Calculations on a 2D sheet of gamma-H4NBr (2L) with HSE06+D3 yield a cleavage energy E_cl of 0.3 J m-2.